{"compound": "lithium magnesium nickel oxide LiMg5Ni2O8", "space_group": "P4/mmm, tetragonal", "method": "r²SCAN", "volume of the conventional unit cell [Å³]": 142.7, "number of atoms in the cell": 16, "volume per atom [Å³]": 8.920}